{"compound": "KBrO3", "space_group": "R3m", "system": "temperature: 300, mass of: K, mass: 85.5", "method": "Boltzmann equation in r2SCAN, with K's mass set to 85.5", "mean fractional linewidth ⟨Γ/ω⟩ at room temperature from the phonon BTE (r2SCAN, one element assigned a different mass) [%]": 26.6}